First-principles data

With r²SCAN, we obtain for rhombohedral PtAl4 in R-3m a cell volume V (hexagonal axes) of 234.7 Å³ and a number of formula units Z of 3.

Calculations on tetragonal In4Ga2Sb3As3 in P-4m2 with BLYP yield a cell volume V (12 atoms) of 399.8 Å³ and a volume per atom of 33.32 Å³.

Calculations on tetragonal V7Si in I4/mmm with PBEsol yield a cell volume V of 205.3 Å³ and a number of atoms in the cell of 16.

Calculations on D022 NbPd3 in I4/mmm with LDA yield a cell volume V (Z = 2) of 117.1 Å³.

Calculations on Ti6Al3CN2 in C2/m with PET-OMAD-S (machine-learned potential) yield a cell volume V of 315.8 Å³ and a number of formula units Z of 2.

With r²SCAN, we obtain for monoclinic K6Gd4O9 in P2/m a cell volume V (Z = 1) of 342.2 Å³ and a volume per atom of 18.01 Å³.

With r²SCAN, we obtain for cubic Mn2BeGa in Fm-3m a cell volume V (16 atoms) of 201.9 Å³ and a volume per atom of 12.62 Å³.

With r²SCAN, we obtain for HfVW2O10 in Cm a cell volume V (28 atoms) of 373.3 Å³.

Calculations on cubic FeRu in Fd-3m with PBEsol (remark: not the ground state) yield a cell volume V (32 atoms) of 389.9 Å³.

Calculations on cubic diamond (C) with PBE yield a cell volume V (8 atoms) of 45.77 Å³.

With r²SCAN, we obtain for monoclinic RbLiZnS2 in C2/c a cell volume V of 446.5 Å³, a number of atoms in the cell of 20 and a volume per atom of 22.33 Å³.

With r2SCAN+U, we obtain for monoclinic Sr2NpZrO6 in C2/m a cell volume V of 299.6 Å³ and a number of formula units Z of 2.

With AM05, we obtain for HfMoC2 in P-4m2 a cell volume V of 55.26 Å³ and a number of atoms in the cell of 4.

With PET-OMat-S (machine-learned potential), we obtain for orthorhombic TbNiAl2 in Cmcm a cell volume V (Z = 4) of 286.4 Å³.

Calculations on trigonal FeIr2 in P-3m1 with MACE-MPA-0 (machine-learned potential) yield a cell volume V of 41.17 Å³ and a number of formula units Z of 1.

With LDA, we obtain for trigonal Co2AlPb2 in P-3m1 a cell volume V (5 atoms) of 91.49 Å³.

Calculations on trigonal SiWN2 in P3m1 with PET-OMat-S (machine-learned potential) yield a cell volume V of 42.23 Å³ and a number of atoms in the cell of 4.

Calculations on trigonal Al2PAs in P3m1 with r²SCAN yield a cell volume V of 260.3 Å³ and a number of formula units Z of 3.

With LDA, we obtain for cubic WSeO6 in Fm-3m a cell volume V of 397.1 Å³ and a number of atoms in the cell of 32.

With MACE-MPA-0 (machine-learned potential), we obtain for ScAgSi in P-62m a cell volume V (9 atoms) of 161.6 Å³.

With PBE, we obtain for Hf3TiN2 in Cc a cell volume V of 353.8 Å³, a number of formula units Z of 4 and a volume per atom of 14.74 Å³.

Calculations on orthorhombic Lu5Re2C7 in Cmmm with r²SCAN yield a cell volume V of 371.8 Å³, a number of atoms in the cell of 28 and a volume per atom of 13.28 Å³.

With OFR2, we obtain for tetragonal Sr2Fe2OSe2F2 in I4/mmm a cell volume V (Z = 2) of 302.0 Å³.

Calculations on TaNbAs2 in Pc with r²SCAN yield a cell volume V (8 atoms) of 139.7 Å³.